Calculated properties

At the r²SCAN level, CsC2O2 (No. 12) (+1.2% uniaxial deformation along [010]) shows a minimum optical phonon frequency ω_min at the Γ point (imaginary modes negative) of 54.30 cm⁻¹, a mean electronic dielectric constant ε∞ of 2.650 and an orientationally averaged refractive index in the long-wavelength limit of 1.628.

At the r²SCAN level, intermetallic Nb5Ir4Au (No. 123) shows a Nb 4d projected DOS at the Fermi level (states/eV per Nb atom) of 0.98, an Ir 5d projected DOS at the Fermi level (states/eV per Ir atom) of 0.40 and an Au 5d projected DOS at the Fermi level (states/eV per Au atom) of 0.14.

At the r²SCAN level, the lutetium yttrium oxide LuYO3 (No. 62) shows an E_hull of 74 meV atom⁻¹, an atomisation energy per atom of 7.19 eV per atom and a crystallographic density Dx of 7.69 g/cm^3.

At the PBEsol level, SiAs2O7 (P63/m) shows a me* of 0.56 m0.

According to r²SCAN, Hf4CuSnC2 (P-6m2) has a mean imaginary part of the interband dielectric function from 800 to 2500 nm of 36.

According to PBEsol, intermetallic SrIrZn2 (No. 160) (under biaxial strain of -4.5% in the (0001) plane, other dimensions fixed) (remark: without LO-TO splitting) has a highest-frequency Γ mode without LO–TO splitting of 290 cm⁻¹.

According to r²SCAN, Ru7Ga3 (C2/m) (remark: doubtful: it includes the strain energy of another functional's geometry) has an enthalpy of formation of 0.0 eV per atom.

According to LDA, a (110)-oriented intermetallic Ca5Pd4Ag surface (No. 123) (film thickness 9.9 Å) (remark: doubtful: it includes the strain energy of another functional's geometry) has a γ_surf of 0.9 J m⁻².

According to r²SCAN + spin-orbit coupling, electrons in the conduction band of calcium gallium oxide CaGa4O7 (No. 15) has a thermoelectric power (TEP) at 900 K with doping of 1e+18 per cubic centimetre of -510 μV K⁻¹, a thermoelectric power (TEP) at 900 K with doping of 1e+19 per cubic centimetre of -314 μV K⁻¹ and a thermoelectric power (TEP) at 900 K with doping of 1e+20 per cubic centimetre of -138 μV K⁻¹.

According to r²SCAN+rVV10, Ga2HfCl4F2 (No. 12) has an E_hull of 119 meV atom⁻¹, an atomisation energy per atom of 4.24 eV per atom, a crystallographic density Dx of 4.01 g/cm^3 and a formation energy per atom including spin-orbit coupling of -2.045 eV per atom.

At the r²SCAN level, CoAl2 (Fddd) shows an interband imaginary permittivity ε″ at 0.5 eV of 71, an interband imaginary permittivity ε″ at 0.75 eV of 48, an interband imaginary permittivity ε″ at 1 eV of 26, an interband imaginary permittivity ε″ at 1.25 eV of 19, an interband imaginary permittivity ε″ at 1.5 eV of 14 and an interband imaginary permittivity ε″ at 2 eV of 13.

At the r²SCAN level, intermetallic Mg17CoAl11 (No. 8) shows a mean net atomic charge of Mg from Bader analysis of 1.39 e, a mean net atomic charge of Co from Bader analysis of -3.75 e and a mean net atomic charge of Al from Bader analysis of -1.81 e.